compound  symmetry  case  functional  remark  result
LaSe2  P21/c  -  r2SCAN + SOC  The undoped crystal's own electrons and holes change the coefficient by 10 μV/K or more up to 10¹⁸ per cm³ at 600 K and up to 10¹⁹ at 900 K, and the second set's often at heavier doping and lower temperature too. Those values hang on the gap, and on giving electrons and holes the same relaxation time. r2SCAN usually makes a gap too narrow. HSE06 gives these bands a gap of 0.66 eV  undoped Seebeck coefficient along the best-conducting direction at 300 K 521 uV/K; undoped Seebeck coefficient along the best-conducting direction at 600 K 339 uV/K; undoped Seebeck coefficient along the best-conducting direction at 900 K 266 uV/K; intrinsic Seebeck coefficient along the second most conductive axis at 300 K 225 uV/K; intrinsic Seebeck coefficient along the second most conductive axis at 600 K 173 uV/K; intrinsic Seebeck coefficient along the second most conductive axis at 900 K 146 uV/K
Ba2MgSb2  P-3m1  -  r²SCAN  -  electronic density of states near the Fermi level (within about 0.2 eV) 0.052 states/eV per atom
Zn₃CuO₄ (zinc copper oxide)  Pm-3m  -  rVV10  -  formation energy -1.22 eV atom⁻¹
GaSrGeH  P3m1  electrons  r2SCAN + SOC  The undoped crystal's own electrons and holes change the coefficient by 10 μV/K or more up to 10¹⁸ per cm³ at 900 K, and the second set's often at heavier doping and lower temperature too. Those values hang on the gap, and on giving electrons and holes the same relaxation time. r2SCAN usually makes a gap too narrow. HSE06 gives these bands a gap of 0.97 eV  Seebeck coefficient S at T = 900 K and doping concentration 1e+18 cm⁻³ -467 uV/K; Seebeck coefficient S at T = 900 K and doping concentration 1e+19 cm⁻³ -445 uV/K; Seebeck coefficient S at T = 900 K and doping concentration 1e+20 cm⁻³ -254 uV/K; Seebeck coefficient S at T = 900 K and doping concentration 1e+21 cm⁻³ -99 uV/K